Computed values

Q: What does r2SCAN-L give for the Ir-Ni-Cu-Ag compound IrNiCu2Ag3 (space group Cm)?
A: The D(E) averaged from about 0.4 eV below to about 0.4 eV above EF is 0.775 states/eV per atom.

Task: estimate the r2SCAN+rVV10 result for Ag2PdAuI6 (space group P-1).
Answer: E_hull 43 meV/atom, energy of cohesion 2.50 eV per atom, ρ 6.59 g/cm³ and SOC-corrected formation energy -0.151 eV per atom

Q: What does r2SCAN+rVV10 give for amorphous Sn45In42Zn13 oxide (remark: a learned potential made the glass)?
A: The mass density is 6.69 g/cm³.

Q: What does HSE give for the potassium copper vanadium selenide KCu2VSe4 (space group Ama2)?
A: The calculated E_gap is 1.71 eV.

Q: What does r2SCAN+D3(BJ) give for TiPb2S3Se3 (space group P3m1)?
A: The frequency of the lowest Γ-point optical mode (negative values denote imaginary frequencies) is 16.62 cm⁻¹.

Q: What does r²SCAN give for Ti3Cr8Al (space group R3m)?
A: The mean atomic volume is 13.1 Å3/atom.

Task: estimate the r²SCAN result for the Hf-Fe-Rh-Zn compound HfFeRh4Zn2 (space group P4/mmm).
Answer: interband contribution to ε2 at 0.5 eV 22, interband contribution to ε2 at 0.75 eV 37, interband contribution to ε2 at 1 eV 33, interband contribution to ε2 at 1.25 eV 33, interband contribution to ε2 at 1.5 eV 29 and interband contribution to ε2 at 2 eV 25

Task: estimate the GGA-PBEsol result for In5As2PSO2 (space group Pmm2).
Answer: maximum zone-centre vibrational frequency of the computational cell 498.0 cm⁻¹